| Formula | Space group | Theory | Remark | Result |
|---|---|---|---|---|
| Ba6Se5 | C2/m | r2SCAN+rVV10 | - | unit-cell volume 855.1 Å³; number of atoms in the cell 22 |
| Na4SeO5 | I4 | r²SCAN | - | cell volume (Z = 2) 243.2 Å³ |
| Hf1 N3 Ti1 V1 | P3m1, trigonal | r²SCAN | doubtful | unit cell volume (6 atoms) 59.76 Å³; volume per atom 9.960 Å³ |
| F1 H5 O2 | C2/m, monoclinic | r2SCAN+rVV10 | - | volume of the unit cell (Z = 4) 237.8 Å³ |
| AgSn | I4/m | PET-OMat-S (machine-learned potential) | - | conventional cell volume 370.1 Å³; number of atoms in the cell 16 |
| Ba1 O1 | P63/m, hexagonal | PET-MAD-S 1.6 (machine-learned potential) | - | unit-cell volume (Z = 6) 371.0 Å³ |
| TaFe3Co8Ga4 | P4/mmm | r²SCAN | - | unit cell volume 191.0 Å³; number of formula units Z 1; volume per atom 11.94 Å³ |
| Hg2Pt2Ga | Immm | PET-MAD-S 1.6 (machine-learned potential) | - | unit cell volume 189.9 Å³; number of atoms in the cell 10 |